{"formula": "GdCu6O8Cl", "sg": "Fm-3m", "xc": "r²SCAN", "volume of the unit cell [Å³]": 782.7, "number of atoms in the cell": 64}
{"formula": "Gd2UN4", "sg": "Pbam, No. 55", "xc": "r²SCAN", "volume of the unit cell (Z = 2) [Å³]": 204.0}